DFT results

Y2InGaO6 [P-6m2] by SevenNet-0+D3(BJ) (machine-learned potential) => volume of the unit cell (10 atoms) 135.2 Å³, volume per atom 13.52 Å³
La2SiGe [P21/m] by DFT-HSE06 => volume of the conventional unit cell (8 atoms) 210.4 Å³, volume per atom 26.29 Å³
IrSrSi [P4/nmm] by DFT-r2SCAN => unit cell volume 148.0 Å³, number of formula units Z 2, volume per atom 24.66 Å³
TiCaF6 [R-3m] by DFT-HSE06 => unit cell volume (hexagonal axes, 24 atoms) 295.1 Å³
TaSeS [Cm] by HSE06+D3(BJ) => volume of the conventional unit cell (Z = 8) 465.4 Å³
BiK [P21/c] by r2SCAN+rVV10 => unit-cell volume 1263 Å³, number of atoms in the cell 32
MgLi2S2 [P-3m1] by DFT-HSE06 => unit cell volume 79.80 Å³, number of atoms in the cell 5, volume per atom 15.96 Å³
Al2GeSe4 [P1] by r2SCAN+rVV10 => unit cell volume 180.2 Å³, number of formula units Z 1